Calculated properties

r2SCAN+rVV10 run on SrIr2Ge2 (space group I4/mmm, tetragonal) finished: least Grüneisen parameter of a zone-centre line above 50 cm⁻¹ = 1.02, highest zone-centre line's Grüneisen parameter = 1.73, highest Raman-active line's slope with pressure = 4.05 cm⁻¹ per GPa, highest zone-centre line's slope with pressure = 4.05 cm⁻¹ per GPa, highest vibration at Γ, without the longitudinal shift = 252 cm⁻¹, bulk modulus under hydrostatic pressure = 107 GPa
HSE06 run on GaN (gallium nitride), calcium–indium complex (Ca_Ga–In_Ga) finished: binding energy (positive if they attract) (Fermi level at the valence band's top) = 0.02 eV, binding energy (positive if they attract) (Fermi level at mid-gap) = -0.05 eV, binding energy (positive if they attract) (Fermi level at the conduction band's bottom) = -0.05 eV, binding energy (positive if they attract) (between neutral defects) = -0.02 eV